crystal, symmetry, method, remark, result
barium strontium fluoride Ba4SrF10, "I4/m, no. 87", r²SCAN, without LO-TO splitting, highest zone-center phonon 313 cm-1
Gd-U-Ru compound GdURu2, "P4/mmm, no. 123", r²SCAN, -, interband ε2 (3 eV) 24; interband ε2 (5 eV) 12
Ag4O2N2S, "Pna21, no. 33", r²SCAN, -, distance to the next valence band 0.27 eV
Ba5Re3O15Cl, P63cm, r²SCAN, -, strongest infrared line 700 cm-1; strongest infrared line's intensity 5224 km/mol; total infrared intensity 14387 km/mol; highest polar longitudinal frequency 942 cm-1